formula & space group & method & remark & result \\
\hline
orthorhombic NiB & Pnma & PET-OMAD-S (machine-learned potential) & - & cell volume 62.84 Å³; number of atoms in the cell 8 \\
monoclinic Ni$_{9}$O$_{13}$ & C2/m & r²SCAN+U & - & cell volume (88 atoms) 884.4 Å³ \\
orthorhombic La$_{2}$Mn$_{4}$RhB$_{4}$ & Fmmm & MACE-MPA-0 (machine-learned potential) & doubtful: it relaxed to a cell whose proportions differ from the given one's by over 8% & cell volume 588.0 Å³; number of atoms in the cell 44 \\
Nb4TaC4N & Amm2 & PET-MAD-S 1.6 (machine-learned potential) & - & cell volume (20 atoms) 229.8 Å³ \\
Rh4Ni3PtGe4 & P-43m & HSE & - & cell volume (Z = 1) 175.3 Å³; volume per atom 14.61 Å³ \\
monoclinic La$_{2}$AgSBr$_{5}$ & Pm & r²SCAN & - & cell volume 268.8 Å³; number of formula units Z 1 \\
Ti3NbFe8Sn4 & Pm-3m & r²SCAN & - & cell volume (Z = 1) 233.0 Å³; volume per atom 14.56 Å³ \\
trigonal Th$_{3}$P$_{2}$Te & P$\bar{3}$m1 & r²SCAN & - & cell volume (6 atoms) 164.0 Å³ \\